DFT results

Compound; Space group; System; Theory; Remark; Result
CsSbClF3; I-42m; (112) surface, ending in Cs over 2 Cl and, on the other side, ending in SbF2 over 2 F; r2SCAN; -; "mean surface energy γ 0.17 J/m²; isotropic part of the mean tensile surface stress 0.0 N/m"
La3SbPO; P21/m; -; r2SCAN+rVV10; -; average interband contribution to Im(ε) in the 800–2500 nm range 5.5
Sr4Pt9Al24; P-1; -; r2SCAN; -; worst-axis resistivity scaling figure of merit ρ0 × λ 83.4 ×10⁻¹⁶ Ω m²
CrPt9Zn2; P4/mmm; -; r2SCAN; metallic, and in good metals electrons carry most of the heat; "Pugh's ductility index (B/G) 2.74; longitudinal acoustic velocity 4.39 km s⁻¹; S-wave velocity VS 2.17 km s⁻¹; average speed of sound 2.44 km s⁻¹; Debye temperature (ΘD) 296 K; minimum lattice thermal conductivity κ_min 0.81 W/(m K)"
AuSe3; Pnma; -; r2SCAN+rVV10; -; "Bader volume averaged over Au sites 25.0 Å^3; Bader volume averaged over Se sites 27.6 Å^3"
K4NaCe3O8; R-3m; -; r2SCAN+U; -; "Ce 5d partial density of states at the Fermi level per eV per Ce atom 0.009; Ce 4f partial density of states at the Fermi level per eV per Ce atom 3.58; O 2p partial density of states at the Fermi level per eV per O atom 0.006"
Ca4Ir2Zn3; C2/m; -; r2SCAN; -; "plasma energy ħω_p 3.23 eV; rms Fermi velocity ⟨v_F²⟩^(1/2) 4.52 ×10⁵ m/s; ρ0λ product 22.6 ×10⁻¹⁶ Ω m²; plasma frequency along the direction where it is lowest 2.58 eV; maximum Drude plasma frequency 3.76 eV; ρλ along the most favorable axis 17.8 ×10⁻¹⁶ Ω m²"
ZrNi4Zn; F-43m; -; r2SCAN; -; "SC transition temperature (mu star = 0.10) 0.00 K; SC transition temperature (mu star = 0.16) 0.00 K"
Ba9PdPt3; P21/m; -; r2SCAN; -; D(EF) with spin-orbit interaction 0.66 per eV per atom
NbPd6Sn; P4/mmm; -; r2SCAN; -; average interband contribution to Im(ε) in the 800–2500 nm range 43
monoclinic perovskite BiScO3; -; H_i defect, growth conditions most conducive to defect formation; r2SCAN with HSE06 band edges; -; formation energy with the Fermi level at midgap 0.40 eV
La3Ag2Au9; Immm; -; r2SCAN; -; "imaginary part of the dielectric constant due to interband transitions at 3 eV 9.3; imaginary part of the dielectric constant due to interband transitions at 5 eV 7.2"
VSn2S3Se3; R3; -1.2% (0001) biaxial strain; r2SCAN+D3(BJ); -; cell volume per atom 22.8 Å3/atom
PtRhNiAl3; I4/mmm; -; HISS; -; D(E) averaged from about 0.4 eV below to about 0.4 eV above EF 0.249 states/eV per atom
Ba4Bi2N; I4/mmm; -; r2SCAN+rVV10; -; "shear modulus G 16.9 GPa; tensile modulus 43.7 GPa; lateral contraction ratio ν 0.29; mass density 6.24 g/cc; bulk modulus of elasticity 35.3 GPa; universal anisotropy 0.29"
Mn3CoB4; Amm2; -; r2SCAN; -; "mass density 6.70 g/cc; energy above the lowest-energy combination of other phases 33 meV per atom; energy of cohesion 5.29 eV/atom; density of states at the Fermi level 0.43 per eV per atom"
BaNbF7; Pa-3; -; r2SCAN shifted to the HSE06 gap; -; "long-wavelength index of refraction 1.62; electronic contribution to the dielectric constant 2.64; real part of the complex refractive index at 589 nm 1.64; Abbe coefficient 65; direct-transition absorption onset at α = 1 × 10⁴ cm⁻¹ 7.15 eV; calculated optical absorption onset relative to Eg 0.00 eV"
Hf2Sn4Nb2O13; P21; -; r2SCAN; -; magnetic moment 0.00 μB per atom
bilayer with Bi2Te2S on top of MoSi2N4; -; -; r2SCAN+rVV10; -; "interface binding energy 16.11 meV/Å^2; interlayer distance 3.539 angstrom; interfacial dipole 0.134 eV"
YMn2Al2C; P4/mmm; -; r2SCAN + spin-orbit coupling; -; "orbital moment of C for c-axis magnetisation -0.002 μ_B; orbital moment of C for a-axis magnetisation 0.001 μ_B"
Mg2Pt2In; P4/mbm; -; r2SCAN; -; "EFG Vzz (Mg) -1.34 ×10²¹ V/m²; quadrupole asymmetry parameter for magnesium 1; absolute value of the nuclear quadrupole coupling constant of magnesium 6.46 MHz; highest Mg NQR frequency 1.71 MHz; EFG Vzz (In) 14.7 ×10²¹ V/m²; quadrupole asymmetry parameter for indium 0.00"
stannite Cu2HgGeS4; I-42m; for T = 300 K; r2SCAN; -; "κ_lat (a axis) 2.0 W/(m K); κL,b 2.0 W/(m K); phonon thermal conductivity parallel to c 1.1 W/(m K)"
CsAcF4; P4/mmm; -; r2SCAN; -; "EFG Vzz (Cs) -16.3 ×10²¹ V/m²; quadrupole asymmetry parameter for cesium 0.00; absolute value of the nuclear quadrupole coupling constant of cesium 1.35 MHz; highest Cs NQR frequency 0.289 MHz; EFG Vzz (Ac) 17.3 ×10²¹ V/m²; quadrupole asymmetry parameter for actinium 0.00"
AlxMn1−xAs (x = 0.933); F-43m; configurationally random alloy; r2SCAN; -; formation energy per atom -0.58 eV/atom
LiTaF6; R-3; -; r2SCAN; -; "electron DOS effective mass 34 m_e; effective DOS Nc (T = 300 K) 4.9e+21 cm^-3; splitting between the lowest and second-lowest conduction bands 0.00 eV; mh 14 m_e; valence-band density-of-states effective mass 28 m_e; effective valence band density of states (300 K) 3.8e+21 cm^-3"
pseudocubic Si3P4; P-43m; -; HSE06 + spin-orbit coupling; -; "number density of carriers of each sign without doping at 600 K 7e+15 cm^-3; number density of carriers of each sign without doping at 900 K 3.9e+17 cm^-3"
FeVF6; R-3; -; r2SCAN+U; -; "E_above_hull 1 meV per atom; mass density 3.66 g/cc"
BaZnV2O7; P21/c; conduction electrons; r2SCAN + spin-orbit coupling; The electrons are so heavy that they may hop rather than move in bands, which the calculation assumes; "Seebeck coefficient S at T = 900 K and doping concentration 1e+18 cm⁻³ -818 μV K⁻¹; Seebeck coefficient S at T = 900 K and doping concentration 1e+19 cm⁻³ -619 μV K⁻¹; Seebeck coefficient S at T = 900 K and doping concentration 1e+20 cm⁻³ -420 μV K⁻¹; Seebeck coefficient S at T = 900 K and doping concentration 1e+21 cm⁻³ -220 μV K⁻¹"
BaSrAs2; P-62m; (10-11)-oriented surface, Sr termination above BaAs and, on the other side, BaAs termination above SrAs; r2SCAN+rVV10; -; "mean surface energy γ 0.80 J/m²; isotropic part of the mean tensile surface stress 0.3 N/m"
BaMnP2Se8; P-3; -; r2SCAN+rVV10; -; 15 component of the elastic stiffness tensor in Voigt notation -4.6 GPa
La3NiIr2Sn3; P-62m; -; r2SCAN; -; cell volume per atom 22.7 Å3/atom
C8H10ClN3O2; P-1; -; r2SCAN+rVV10; -; "E_above_hull 186 meV per atom; energy of cohesion 4.76 eV/atom; mass density 1.57 g/cc"